DFT results

Task: estimate the r²SCAN+U result for Ba₈Cu₆I₂O₁₅ (Fm3̄m, No. 225).
Answer: magnetic moment 0.00 μB/formula unit

Task: estimate the r²SCAN+rVV10 result for CeSiO₄ (Cmcm, No. 63).
Answer: magnetic moment 0.00 μB/formula unit

Q: What does LDA (VWN) give for Fe₂PtPd (Cmmm, No. 65)?
A: The magnetic moment is 6.35 μB/formula unit.

Q: What does r2SCAN meta-GGA give for Ag₂MgTe₂ (P3̄m1, No. 164)?
A: The magnetic moment is 0.00 μB/formula unit.

Task: estimate the optB86b-vdW result for MoBiO₄ (Pnc2, No. 30) (remark: other calculations of this phase find no net moment).
Answer: magnetic moment 1.00 μB/formula unit

Q: What does r²SCAN+rVV10 give for La₃SbSe₃ (R3c, No. 161)?
A: The magnetic moment is 0.00 μB/formula unit.

Q: What does mBEEF give for Mn2Ru4Al3In3 (I4/mmm) (remark: another spin order may be lower)?
A: The magnetic moment is 7.59 μB/formula unit.

Q: What does OFR2 give for PtPdNiGa (Pmmm, No. 47)?
A: The magnetic moment is 0.74 μB/formula unit.

Task: estimate the r2SCAN meta-GGA result for Hf2Os3IrZn2 (Pn-3m).
Answer: magnetic moment 0.00 μB/formula unit

Task: estimate the r²SCAN+rVV10 result for Bi₂CdS₄ (Pnma, No. 62).
Answer: magnetic moment 0.00 μB/formula unit

Task: estimate the r2SCAN meta-GGA result for Ca₂Pd₃Ge (R3̄m, No. 166).
Answer: magnetic moment 0.00 μB/formula unit

Task: estimate the rev-vdW-DF2 result for β-TiCl₃.
Answer: magnetic moment 0.00 μB/formula unit